Computed values

| compound | space group | functional | remark | E_f [eV/atom] |
|---|---|---|---|---|
| hexagonal ZrFe2Sb | P63/mmc | AM05 | not the ground state | -0.3 |
| K2PuO2Cl4 | C2/m | r2SCAN+U | - | -2.2 |
| monoclinic SrHI3O9 | P21/c | hybrid DFT (HSE06) | - | -0.8 |
| Li2BaSiTe4 | I-42m | r2SCAN+SOC | doubtful: it includes the strain energy of another functional's geometry | -1.1 |
| cubic Ba2PtTiO6 | Fm-3m | DFT (r2SCAN) | - | -2.6 |
| NiIrPt6 | I4/mmm | DFT (r2SCAN) | - | 0.0 |
| trigonal Al2WO6 | P-31m | DFT (r2SCAN) | - | -2.8 |
| Ti4CoAg | P4/mmm | DFT (r2SCAN) | - | -0.2 |